With r2SCAN, we obtain for Pt8In2As (P4/mmm) a width of hyperbolic range of 0.00 eV and a mean interband ε2 from 800 to 2500 nm of 38.
With r2SCAN, we obtain for MgNi5P3 (Cmcm) a width of hyperbolic range of 0.00 eV and a mean interband ε2 from 800 to 2500 nm of 37.
With r2SCAN, we obtain for CrPt2Zn (I4/mmm) a width of hyperbolic range of 0.00 eV and a mean interband ε2 from 800 to 2500 nm of 33.
With r2SCAN, we obtain for CaLaNiZn (Amm2) a width of hyperbolic range of 0.00 eV and a mean interband ε2 from 800 to 2500 nm of 47.
With r2SCAN, we obtain for CaIn2Sn6 (C2/m) a width of hyperbolic range of 0.00 eV and a mean interband ε2 from 800 to 2500 nm of 85.
Calculations on In6Ga5Sn (C2/m) with r2SCAN yield a width of hyperbolic range of 0.00 eV and a mean interband ε2 from 800 to 2500 nm of 68.
With r2SCAN, we obtain for NdAuGe (P63mc) a width of hyperbolic range of 0.00 eV and a mean interband ε2 from 800 to 2500 nm of 23.
Calculations on ordered ScTe0.5Se0.375S0.125 (R-3m) with r2SCAN yield a width of hyperbolic range of 0.05 eV and a mean interband ε2 from 800 to 2500 nm of 22.